crystal; space group; theory; quadrupole coupling size (Ni) [MHz]; highest NQR line (Ni) [MHz]
Zn2NiIrO6; P21/c; r2SCAN+U; 17.0; 8.51